Simulation summary

Crystal	System	Theory	Strain energy per atom [meV/atom]	Mean in-plane normal stress in the tension-positive convention [GPa]
2H-silicon carbide	under biaxial strain of -1% in the (0001) plane	GGA-PBE	3.972	-6.108